- NaYMgWO6 (space group P21, #4): DFT-r2SCAN unit cell volume 228.2 Å³, number of atoms in the cell 20
- MgZr4Cu (space group P4/mmm, #123): r2SCAN-L unit cell volume 127.2 Å³, number of formula units Z 1, volume per atom 21.20 Å³
- Nb2MnVPt4 (space group Cmmm, #65): DFT-HSE06 unit cell volume 246.6 Å³, number of formula units Z 2
- Ru7Ni (space group Fm-3m, #225): SCAN+rVV10 unit cell volume 417.4 Å³, number of atoms in the cell 32
- LiHfPtGa (space group F-43m): DFT-HSE06 unit cell volume 245.2 Å³, number of formula units Z 4
- W5S6Se4 (space group Cm, #8): GFN1-xTB (tight binding) unit cell volume 525.6 Å³, number of atoms in the cell 30
- GaAl2As3 (space group P3m1): DFT-PBE unit cell volume 141.7 Å³, number of atoms in the cell 6
- CoAgAl2 (space group P-3m1, #164): EAM (force field) (remark: doubtful: it relaxed to a cell whose proportions differ from the given one's by over 8%) unit cell volume (Z = 1) 61.59 Å³
- perovskite SrIrO3 (space group Pnma, #62): DFT-PBE unit cell volume 251.8 Å³, number of atoms in the cell 20
- Cr2MoSi (space group Ama2, #40): DFT (LDA) unit cell volume 193.0 Å³, number of atoms in the cell 16
- LaAu (space group Pnma, #62): DFT-HSE06 unit cell volume (Z = 4) 222.6 Å³
- tetragonal barium peroxide (space group I4/mmm, #139): DFT-PBEsol unit cell volume (Z = 2) 96.18 Å³